DFT results

Q: What does r2SCAN give for Rb3BiO3 (P213) (remark: signs depend on the cell's orientation)?
A: The r41 is -0.08 pm/V.

Task: estimate the r2SCAN result for VRhSn (F4̄3m, no. 216) (remark: signs depend on the cell's orientation).
Answer: r41 -2.31 pm/V

Q: What does r²SCAN and r²SCAN+rVV10 give for CdZnTe₂ (Cm, no. 8) (remark: signs depend on the cell's orientation)?
A: The r51 is 3.28 pm/V, the r13 is 3.08 pm/V, the r11 is 2.09 pm/V, the r21 is -2.06 pm/V, the r33 is -2.05 pm/V and the r62 is -1.91 pm/V.

Q: What does r2SCAN give for chalcopyrite silver aluminium diselenide (remark: signs depend on the cell's orientation)?
A: The r41 is -2.35 pm/V and the r63 is -2.12 pm/V.

Q: What does r²SCAN and r²SCAN+rVV10 give for C6H8BKN4 (Cmc21) (remark: signs depend on the cell's orientation)?
A: The r33 is -1.96 pm/V, the r23 is 0.46 pm/V, the r42 is 0.45 pm/V, the r13 is 0.16 pm/V and the r51 is -0.13 pm/V.

Q: What does r2SCAN give for Zn₂(SeO₄)(TeO₃) (P2₁, no. 4) (remark: signs depend on the cell's orientation)?
A: The r32 is 3.69 pm/V, the r22 is -3.18 pm/V, the r43 is 1.66 pm/V, the r61 is -1.15 pm/V, the r41 is 0.99 pm/V and the r52 is 0.98 pm/V.

Q: What does r2SCAN give for Ag2Cu2TiS4 (I-42m) (remark: signs depend on the cell's orientation)?
A: The r63 is -2.30 pm/V and the r41 is -1.11 pm/V.

Q: What does r2SCAN give for ScAl7N8 (Cm) (remark: signs depend on the cell's orientation)?
A: The r11 is 1.42 pm/V, the r23 is -0.97 pm/V, the r42 is -0.97 pm/V, the r33 is 0.95 pm/V, the r21 is -0.12 pm/V and the r31 is -0.09 pm/V.

Task: estimate the r²SCAN and r²SCAN+rVV10 result for BeCN₂ (Cm, no. 8) (remark: signs depend on the cell's orientation).
Answer: r42 -4.94 pm/V, r23 -4.19 pm/V, r33 3.23 pm/V, r11 -2.62 pm/V, r62 1.76 pm/V and r21 1.11 pm/V

Task: estimate the r2SCAN result for LaCuO₃ (Ama2, no. 40) (remark: signs depend on the cell's orientation).
Answer: r51 8.00 pm/V, r33 5.19 pm/V, r13 3.58 pm/V, r42 2.17 pm/V and r23 0.93 pm/V

Task: estimate the r²SCAN and r²SCAN+rVV10 result for SrCaP₂ (P6̄2m, no. 189) (remark: signs depend on the cell's orientation).
Answer: r11 -0.19 pm/V

Q: What does r²SCAN and r²SCAN+rVV10 give for Ca₂MgBiSb (Cmc2₁, no. 36) (remark: signs depend on the cell's orientation)?
A: The r23 is 3.01 pm/V, the r33 is 2.81 pm/V, the r13 is 1.33 pm/V, the r51 is -1.07 pm/V and the r42 is 1.04 pm/V.

Task: estimate the r²SCAN and r²SCAN+rVV10 result for platinic oxide (P6₃mc, no. 186) (remark: signs depend on the cell's orientation).
Answer: r33 0.90 pm/V, r51 0.62 pm/V and r13 0.22 pm/V

Q: What does r2SCAN give for orthorhombic tin difluoride (remark: signs depend on the cell's orientation)?
A: The r41 is 1.00 pm/V, the r63 is -0.65 pm/V and the r52 is -0.63 pm/V.

Task: estimate the r²SCAN and r²SCAN+rVV10 result for MgHgCd₂S₄ (I4̄2m, no. 121) (remark: signs depend on the cell's orientation).
Answer: r63 -5.49 pm/V and r41 -4.16 pm/V

Q: What does r²SCAN and r²SCAN+rVV10 give for CuH10C10P2O2I (C2) (remark: signs depend on the cell's orientation)?
A: The r32 is 1.52 pm/V, the r61 is 1.08 pm/V, the r12 is 0.82 pm/V, the r22 is -0.68 pm/V, the r41 is -0.55 pm/V and the r63 is -0.52 pm/V.